Calculated properties

r²SCANh gives chalcopyrite-type CuPN2 a cell volume of 152.5 Å³, a number of formula units Z of 4 and a volume per atom of 9.530 Å³. PET-MAD-S 1.6 (machine-learned potential) predicts that InGa2N3 (space group Cm, #8) has a cell volume of 304.0 Å³, a number of atoms in the cell of 24 and a volume per atom of 12.67 Å³. PBE gives InGaAsP (space group Pmc21, #26) a cell volume of 199.3 Å³ and a number of formula units Z of 2. PBEsol gives In2AlN3 (space group I-4m2, #119) a cell volume of 163.6 Å³ and a number of atoms in the cell of 12.